| formula | space group | case | method | Sommerfeld coefficient [mJ/(mol K²)] | lab value |
|---|---|---|---|---|---|
| Co2B | No. 140 | biaxial ε_∥ = +1.2%, (001) plane | PBEsol+DMFT | 31.92 | unstrained Co2B (I4/mcm): Sommerfeld coefficient 13.401 mJ/(mol K²) |